According to r2SCAN+rVV10, Sr3Sc2ZrAs6 (C2/m) has an absorptive part of the interband relative permittivity at 0.5 eV of 13, an absorptive part of the interband relative permittivity at 0.75 eV of 20, an absorptive part of the interband relative permittivity at 1 eV of 9.2, an absorptive part of the interband relative permittivity at 1.25 eV of 11, an absorptive part of the interband relative permittivity at 1.5 eV of 11 and an absorptive part of the interband relative permittivity at 2 eV of 9.4.
At the r2SCAN+U+rVV10 level, BaCoBr4 (I4_1/amd, #141) shows a theoretical bandgap energy of 3.35 eV.